hybrid DFT (HSE06) gives a chemically disordered alloy of SrHf0.375Sn0.625O3 (I4/mcm) (remark: The cell didn't keep the structure that is given, since the atoms of one kind of site moved 0.32 Å together, so its values are those of a distorted form) a computed band gap with SOC of 4.60 eV and a computed min. direct gap of 4.78 eV.
DFT (r2SCAN) predicts that MgCu4Sn (F-43m) has a Tc (μ* = 0.10) of 0.00 K and a Tc (μ* = 0.16) of 0.00 K.